formula & space group & functional & result \\
\hline
Bi$_4$As$_3$Se & Pm & r²SCAN+rVV10 & elastic modulus c$_{11}$ 61.3 GPa; elastic modulus c$_{12}$ 23.1 GPa; elastic modulus c$_{13}$ 39.5 GPa; elastic modulus c$_{22}$ 87.4 GPa; elastic modulus c$_{23}$ 41.2 GPa; elastic modulus c$_{33}$ 78.3 GPa \\
vacancy-ordered double perovskite Rb$_2$TeCl$_6$ & - & r²SCAN+rVV10 & elastic modulus c$_{11}$ 27.2 GPa; elastic modulus c$_{12}$ 13.3 GPa; elastic modulus c$_{44}$ 11.7 GPa \\
Ag$_9$Ge$_2$O$_8$(NO$_3$) & P1 & r²SCAN & elastic modulus c$_{44}$ 13.2 GPa; elastic modulus c$_{55}$ 11.3 GPa; elastic modulus c$_{66}$ 21.6 GPa; elastic modulus c$_{14}$ 8.6 GPa; elastic modulus c$_{15}$ 0.8 GPa; elastic modulus c$_{16}$ -8.5 GPa \\
CaY$_2$As$_2$ & P4/mbm & r²SCAN & elastic modulus c$_{11}$ 131 GPa; elastic modulus c$_{12}$ 41.7 GPa; elastic modulus c$_{13}$ 34.0 GPa; elastic modulus c$_{33}$ 150 GPa; elastic modulus c$_{44}$ 39.7 GPa; elastic modulus c$_{66}$ 58.9 GPa \\